Eu2I3Br (P3m1, No. 156) by r²SCAN+rVV10 → electrons per atom (filled shells, Eu 5d) 1.2, electrons per atom (filled shells, Eu 4f) 7.0, band centre from the valence band top (filled shells, Eu 4f) -0.18 eV, electrons per atom (filled shells, I 5p) 5.3, band centre from the valence band top (filled shells, I 5p) -3.80 eV, electrons per atom (filled shells, Br 4p) 5.4
Ti2VPd (P4/mmm, No. 123) by r2SCAN → electrons per atom (filled shells, Ti 3d) 2.9, band centre from the Fermi level (filled shells, Ti 3d) -1.68 eV, electrons per atom (filled shells, V 3d) 4.0, band centre from the Fermi level (filled shells, V 3d) -1.36 eV, electrons per atom (filled shells, Pd 4d) 9.2, band centre from the Fermi level (filled shells, Pd 4d) -4.08 eV
CuCoCrO4 (P4122, No. 91), T = 600 K by r²SCAN+U → lattice thermal conductivity (a) 3.6 W/(m K), lattice thermal conductivity (b) 3.6 W/(m K), lattice thermal conductivity (c) 3.4 W/(m K)
Y8Pt3Se4S (R-3m, No. 166) by r2SCAN (remark: metallic, and in good metals electrons carry most of the heat) → bulk over shear modulus 2.14, longitudinal sound speed 4.19 km/s, transverse sound speed 2.25 km/s, mean sound speed 2.51 km/s, Debye temperature 259 K, minimum lattice thermal conductivity 0.58 W/(m K)
junction between β-(AlxGa1−x)2O3 (x = 0.75) and β-AlInxGa1−xO3 (x = 0.25) grown on β-AlIn0.25Ga0.75O3(010) by a dielectric-dependent hybrid + spin-orbit coupling → electron barrier from the first layer into the second -0.875 eV, computed first layer's gap 6.736 eV, computed second layer's gap 5.796 eV
I4/mcm SrS2(001)/I-42m Cu2HgSiTe4(001) interface by r²SCAN+rVV10 → work of separation 0.635 J/m², shortest distance across 2.22 Å, interface dipole 0.165 eV
LaTiTaO6 (Pna21, No. 33) by r2SCAN → energy above hull 0.0 meV/atom, cohesive energy 7.21 eV/atom, density 6.80 g/cm³, formation energy with spin-orbit coupling -3.475 eV/atom
LuAuOSe (Cmme, No. 67) by HSE03 → computed band gap 0.99 eV